Calculated properties

Calculations on the (110) surface of SrCoO2 (Cmcm) with RPBE yield a ΔE_H (RPBE) of 0.15 eV, a ΔE_O (RPBE) of 1.18 eV and a difference in energy of adsorption (H minus O) at the GGA-RPBE level of -1.03 eV.

With r2SCAN, we obtain for RuBaO$_{4}$F (001) (P$\bar{1}$, No. 2) (outermost layer O, subsurface F) a sphere-integrated magnetisation of the outermost ruthenium atoms of 0.37 Bohr magnetons.

Calculations on a F-for-O substitution in berlinite (AlPO$_{4}$) (site 6c at 0.12 0.71 0.27, in the growth that favours it most) with r2SCAN with HSE06 band edges yield a ΔE$_{f}$(q = +1) with the Fermi energy at the VBM of -2.05 eV, a ΔE$_{f}$(q = 0) with the Fermi energy at the VBM of 2.59 eV and a ΔE$_{f}$(q = -1) with the Fermi energy at the VBM of 7.00 eV.

Calculations on IrSc$_{2}$Ge$_{2}$ (P4/mbm, No. 127) with r2SCAN yield a reflectance at a wavelength of 450 nm of 45 %, a reflectance at a wavelength of 550 nm of 43 %, a reflectance at a wavelength of 633 nm of 44 % and a reflectance at a wavelength of 650 nm of 44 %.

With r2SCAN+U, we obtain for goethite (FeO$_{2}$H) (at 300 K) a lattice thermal conductivity along the a axis within a single 100 nm grain of 5.8 W/m·K, a lattice contribution to the thermal conductivity along b within one grain of size 100 nm of 14 W/m·K and a c-axis lattice thermal conductivity of a single 100 nm grain of 5.4 W/m·K.

With r2SCAN with HSE06 band edges, we obtain for a Li-for-Ca substitution in breyite (CaSiO$_{3}$) (site 2i at 0.41 0.77 0.35) a FWHM at 300 K of the luminescence from electron capture by a centre of charge 0 of 0.79 eV.

With PBEsol, we obtain for Ta$_{6}$CN$_{5}$ (P$\bar{6}$m2, No. 187) a lowest optical-branch frequency at the BZ center (negative for an imaginary mode) of 72.98 1/cm, a ρ$_{ab}$ (phonon-limited, 300 K) of 16.11 μΩ-cm, a c-axis electron-phonon resistivity at 300 K of 169.0 μΩ-cm, an electron-phonon coupling constant λ of 0.201 and an electron mean free path at 300 K of 12.14 nm.

With HSE06, we obtain for a P-for-Si substitution in MgCu$_{2}$SiSe$_{3}$S (Cm, No. 8) a transition level ε(1+/0) measured from the VBM of 1.35 eV, a transition level ε(1+/0) measured down from the CBM of 0.87 eV, a transition level ε(0/1-) measured from the VBM of 1.52 eV and a transition level ε(0/1-) measured down from the CBM of 0.70 eV.

With r2SCAN, we obtain for In$_{3}$RuBa (Pm$\bar{3}$m, No. 221) an unscreened intraband plasma energy of 2.61 eV, a lowest plasmon energy ħω_pl of 11.12 eV, a percentage of solar radiation absorbed by an opaque slab of 56 %, a VLT (10 nm film) of 25 % and a mean imaginary part of the interband dielectric function from 800 to 2500 nm of 9.2.

With r2SCAN+U+rVV10, we obtain for Rb3Ag2NiBr9 (P-3m1) an electronic DOS at the Fermi energy of 0.24 per eV per atom.

Calculations on a Si antisite on the Se site (SiSe) in BeAg₂SiSe₄ (No. 82) with r2SCAN with HSE06 band edges (remark: further charges may be stable) yield a ZPL (h⁺ capture at q = -1) of 1.31 eV, a relaxation energy E$_{rel}$ (hole capture, initial charge -1) of 0.16 eV, a mean phonon energy ħω for hole capture at q = -1 of 40 meV, a lower-bound estimate of the Huang–Rhys parameter S for hole trapping in charge state -1 of 4.2, a classical activation barrier to radiationless hole capture at a centre of charge -1 of 2.00 eV and a free-to-bound emission peak (radiative hole capture, initial q = -1) of 1.15 eV.

Calculations on CsRbHgTe (I-4m2) with r2SCAN+D3(BJ)-ATM yield a ⟨ε$_{∞}$⟩ of 5.467, a directionally averaged long-wavelength refractive index of 2.338 and an optical anisotropy Δn (n$_{e}$ − n$_{o}$) of 0.000.

Calculations on Zn$_{2}$CdMgSe$_{4}$ (R3m, No. 160) (on the lattice of MgCdZn2S4) with DSH yield a calculated smallest direct gap of 3.147 eV.

With HSE06, we obtain for AlB$_{2}$P$_{2}$As (Imm2, No. 44) (-0.5% biaxial strain in the (100) plane) a calculated smallest direct gap of 1.081 eV, a strain energy of 0.774 meV atom⁻¹ and an average in-plane stress (σ$_{xx}$ + σ$_{yy}$)/2 (tensile > 0) of -1.623 GPa.

With r2SCAN with HSE06 band edges, we obtain for the Ga vacancy in Ga$_{2}$SrO$_{4}$ (P2$_{1}$, No. 4) (site 2a at 0.29 0.33 0.81) a number of unpaired spins in charge state +3 of 0.00, a number of unpaired spins in charge state +2 of 1, a number of unpaired spins in charge state +1 of 0.00, a number of unpaired spins in charge state 0 of 1, a number of unpaired spins in charge state -1 of 0.00 and a number of unpaired spins in charge state -2 of 1.

Calculations on GaAlBaPo$_{4}$ (I222, No. 23) with r2SCAN+rVV10 yield a conduction-band effective mass of 0.23 mₑ.